DFT results

Crystal & Symmetry & Theory & Result \\
\hline
As2InZn & No. 10 & r²SCAN+SOC & cell volume (4 atoms) 86.58 Å³; volume per atom 21.64 Å³ \\
double perovskite O6OsScSr2 & - & r²SCAN+rVV10 & unit cell volume (20 atoms) 253.0 Å³; volume per atom 12.65 Å³ \\
Ir8Mo & No. 139 & GFN1-xTB (tight binding) & unit-cell volume 282.9 Å³; number of formula units Z 2 \\
FeMnNi & No. 107 & MACE-MPA-0 (machine-learned potential) & unit-cell volume 68.43 Å³; number of formula units Z 2 \\
Co6Fe5Ti & No. 10 & DFT (LDA) & unit-cell volume (12 atoms) 129.2 Å³; volume per atom 10.77 Å³ \\
Ni5PdPt6 & No. 71 & DFT (PBEsol) & volume of the unit cell 315.9 Å³; number of formula units Z 2 \\
K5AgO2Po & P4/mmm & AM05 & volume of the unit cell (Z = 1) 276.9 Å³ \\
As3Ga5InP3 & No. 156 & DFT (PBE) & volume of the conventional unit cell (12 atoms) 278.1 Å³; volume per atom 23.18 Å³ \\
Ga3P2Sb & No. 119 & DFT (PBEsol) & volume of the unit cell 271.9 Å³; number of atoms in the cell 12 \\
La2ZrO5 & C2/c & DFT (r2SCAN) & unit cell volume 490.9 Å³; number of atoms in the cell 32 \\
ThZn2 & No. 191 & DFT (PBEsol) & cell volume V 61.84 Å³; number of atoms in the cell 3 \\
AuSc & No. 221 & r²SCAN+rVV10 & unit cell volume (2 atoms) 38.26 Å³; volume per atom 19.13 Å³ \\
GePd6Si2 & No. 189 & WC & unit cell volume 129.1 Å³; number of formula units Z 1 \\
CaCu3Si2 & No. 191 & rMS-RPBEl & unit cell volume (Z = 1) 91.33 Å³; volume per atom 15.22 Å³ \\
Nb7Ru & No. 139 & DFT (PBEsol) & volume of the conventional unit cell (Z = 2) 270.1 Å³ \\
lutetium tantalate & No. 115 & DFT (r2SCAN) & cell volume 66.78 Å³; number of formula units Z 1; volume per atom 11.13 Å³ \\
Fe5Ni4 & No. 139 & DFT (r2SCAN) & volume of the conventional unit cell 203.8 Å³; number of atoms in the cell 18 \\
Co2O5Sr2 & No. 47 & r²SCAN+U & unit cell volume 114.5 Å³; number of formula units Z 1 \\
PRuS & No. 14 & DFT (r2SCAN) & conventional cell volume 180.4 Å³; number of atoms in the cell 12 \\
Ir2Li5Mg2Tm & No. 166 & DFT (r2SCAN) & volume of the unit cell (hexagonal axes) 536.7 Å³; number of formula units Z 3 \\
silver aluminum sulfide & No. 156 & PET-OMAD-S (machine-learned potential) & cell volume (4 atoms) 71.51 Å³ \\
BaEuAl4O8 & Imm2 & DFT (r2SCAN) & unit cell volume (28 atoms) 385.6 Å³ \\
GeMoSi5W2 & No. 8 & DFT (PBE) & cell volume V (18 atoms) 250.9 Å³ \\
CALYO & No. 107 & DFT (r2SCAN) & unit cell volume (Z = 2) 156.2 Å³ \\
MnPRb & No. 129 & DFT (LDA) & volume of the unit cell 151.5 Å³; number of formula units Z 2; volume per atom 25.25 Å³ \\
Cs2H2Te & No. 15 & DFT (r2SCAN) & unit-cell volume 714.0 Å³; number of formula units Z 4 \\
Be3HgTe4 & No. 215 & DFT (PBEsol) & conventional cell volume 199.1 Å³; number of atoms in the cell 8; volume per atom 24.88 Å³ \\
Ca2S4Sn & No. 40 & r²SCAN+rVV10 & cell volume (Z = 4) 676.8 Å³ \\
B27-titanium monoboride & - & PW91 & conventional cell volume (8 atoms) 85.31 Å³ \\
L10 CoPt & P4/mmm & DFT (r2SCAN) & volume of the unit cell 26.67 Å³; number of atoms in the cell 2 \\
AgAlY & No. 44 & DFT (r2SCAN) & unit cell volume 258.1 Å³; number of atoms in the cell 12; volume per atom 21.51 Å³ \\
As7Ga8Sb & No. 216 & DFT (r2SCAN) & cell volume V (64 atoms) 1501 Å³ \\